Computed values

Within HSE06, K4PaU3O12 (space group #229) is found to have a computed Eg of 3.85 eV. Within r2SCAN, Mg2HfAu2Ga2 (space group #166) is found to have a computed Eg of 0.00 eV. Within rVV10, C7H8N4S (space group #4) (under 1 GPa pressure) (remark: doubtful: the cell isn't fully relaxed) is found to have a computed Eg of 2.33 eV. Within r2SCAN+rVV10, PaZrI4 (space group #8) is found to have a computed Eg of 0.32 eV.